DFT results

Nb2S3Te in Pmn21 by r2SCAN+D3(BJ) => unit-cell volume 259.0 Å³, number of formula units Z 2